First-principles data

Task: estimate the r²SCAN+rVV10 result for Cs$_{2}$Pa(O$_{2}$)F$_{5}$ in P1.
Answer: cell volume V (10 atoms) 185.4 Å³

Q: What does r²SCAN give for MnHg$_{2}$In$_{4}$Sn$_{2}$ in C2/m?
A: The cell volume V is 465.8 Å³, the number of formula units Z is 2 and the volume per atom is 25.88 Å³.

Q: What does MACE-MPA-0 (machine-learned potential) give for HfZrNi$_{4}$Cu$_{6}$ in Immm?
A: The cell volume V is 321.4 Å³ and the number of atoms in the cell is 24.

Task: estimate the MACE-MPA-0 (machine-learned potential) result for ordered ZnS$_{0.8}$Se$_{0.2}$ in Cm.
Answer: cell volume V (20 atoms) 417.5 Å³